First-principles data

We ran r2SCAN+U ΔSCF, scaled to measurement on monoclinic GaSrLiN2 in #12 (site: Sr2) and found that its lowest Ce³⁺ 4f–5d absorption energy is 2.30 eV and its Ce³⁺ 5d–4f emission energy is 2.05 eV.